Computed values

We ran PBEsol on triclinic Ga2Al2BAs5 (P1) (P1 order with 53% unlike pairs) (remark: doubtful: it relaxed to a cell whose proportions differ from the given one's by over 8%) and found that its energy relative to the Cm order with 58% unlike pairs is 0.143 meV/atom.